| compound | method | binding energy [meV/Å²] | spacing [Å] | interface dipole [eV] |
|---|---|---|---|---|
| MoTeS/PtTeSe heterobilayer | r²SCAN+rVV10 | 16.5 | 3.27 | 0.0378 |